Simulation summary

* CaP3 (calcium triphosphide) (C2/m, monoclinic): DFT-r2SCAN unit cell volume (16 atoms) 324.1 Å³
* PbCP2H5I3 (Amm2): DFT-r2SCAN unit cell volume (24 atoms) 609.7 Å³
* CuPt-type AgPt: DFT-PBEsol unit cell volume (hexagonal axes) 93.76 Å³, number of atoms in the cell 6
* CuSi2 (Fm-3m, cubic): AM05 unit cell volume 174.0 Å³, number of formula units Z 4
* alpha-Bi2O3 (P21/c): DFT-r2SCAN unit cell volume 332.6 Å³, number of atoms in the cell 20
* A15 AuNb3: OFR2 unit cell volume 139.2 Å³, number of formula units Z 2
* ZnCd3Te4 (P-43m, cubic): DFT-PBEsol unit cell volume (8 atoms) 260.4 Å³
* FeSi-type rhodium germanide: DFT-r2SCAN unit cell volume 118.1 Å³, number of atoms in the cell 8
* WMnN2 (P63/mmc, hexagonal): SevenNet-0 (machine-learned potential) unit cell volume 77.32 Å³, number of formula units Z 2, volume per atom 9.665 Å³
* Fe4OS3 (P4mm, tetragonal): r2SCAN+rVV10 unit cell volume (8 atoms) 139.0 Å³
* La5Si3 (I4/mcm, tetragonal): DFT (LDA) unit cell volume 828.5 Å³, number of atoms in the cell 32, volume per atom 25.89 Å³
* Cu4SrSi (Cmmm, orthorhombic): DFT-r2SCAN unit cell volume 188.4 Å³, number of atoms in the cell 12
* Bi2Po2Se (R-3m, rhombohedral): r2SCAN+rVV10 unit cell volume (hexagonal axes) 512.1 Å³, number of atoms in the cell 15
* V3O5 (trivanadium pentoxide) (Cmcm, orthorhombic): DFT-r2SCAN unit cell volume 352.6 Å³, number of atoms in the cell 32, volume per atom 11.02 Å³
* RbSbSe (Pnma): optB86b-vdW unit cell volume (Z = 4) 434.8 Å³, volume per atom 36.23 Å³
* stannite-type copper cadmium tin selenide: DFT-r2SCAN unit cell volume (Z = 2) 392.5 Å³